Simulation summary

Compound, Symmetry, Functional, Mean Bader atomic volume of barium [Å^3], Mean Bader atomic volume of plutonium [Å^3], Mean Bader atomic volume of oxygen [Å^3], Mean Bader atomic volume of nitrogen [Å^3]
PuBaO2N, P4/mmm, r2SCAN, 23.9, 14.8, 14.1, 14.8